Computed values

Crystal, Space group, Functional, Remark, Unit cell volume [Å³], Number of formula units Z
Mo₃Cr₂C₂N₃, "I4mm, #107", r²SCAN, doubtful, 197.2, 2
CsInCdCl6, P312, LDA, -, 272.0, 1